{"compound": "Sr10Ge6F", "space_group": "I-42m, No. 121", "method": "r2SCAN", "energy above the hull (EAH) [meV atom⁻¹]": 3, "cohesive energy per atom [eV atom⁻¹]": 3.46, "total DOS at the Fermi energy [per eV per atom]": 0.49, "Sommerfeld constant without mass enhancement [mJ/(mol K²)]": 19.5, "D_calc [g/cm³]": 4.26}
{"compound": "Li-Rh-Tl-In compound Li4Rh2TlIn", "space_group": "P-4m2, No. 115", "method": "r2SCAN", "energy above the hull (EAH) [meV atom⁻¹]": 9, "cohesive energy per atom [eV atom⁻¹]": 3.04, "total DOS at the Fermi energy [per eV per atom]": 0.34, "Sommerfeld constant without mass enhancement [mJ/(mol K²)]": 6.40, "D_calc [g/cm³]": 7.35, "formation energy per atom including spin-orbit coupling [eV atom⁻¹]": -0.341}